Within DFT (r2SCAN), SrZnSbAs (No. 62) is found to have a magnetic moment of 0.00 μB per formula unit.

Within DFT (r2SCAN), Fe5Co3Ni6 (No. 8) (remark: another spin order may be lower) is found to have a magnetic moment per formula unit of 22.87 μB.